Q: What does PBEsol give for GaInLa in P63/mmc?
A: The D_calc is 7.220 g/cm3, the avg. NN distance r_NN is 2.923 Å, the cell length a is 4.703 Å, the lattice constant c is 7.768 Å and the average nearest-neighbor distance at the 3-coordinate In site is 2.715 Å.

Task: estimate the r2SCAN result for HfNbCr4 in F-43m (+3% biaxial strain in the (110) plane).
Answer: D_calc 9.093 g/cm3, avg. NN distance r_NN 2.582 Å, minimum distance from Hf to its nearest neighbors 2.858 Å, longest Hf–X distance (X = first-shell neighbor) 3.101 Å and strain perpendicular to the (110) plane -2.952 %

Task: estimate the r2SCAN result for Nb5Mg3Ca in P4/nmm.
Answer: D_calc 4.94 g/cm3, energy above the lowest-energy combination of other phases 60 meV/atom, cohesive energy per atom 4.36 eV per atom and total DOS at the Fermi energy 1.03 per eV per atom

Task: estimate the r2SCAN result for Au3Ti2C in P63/mmc.
Answer: D_calc 12.68 g/cm3, cohesive energy per atom 5.09 eV per atom and total DOS at the Fermi energy 0.461 per eV per atom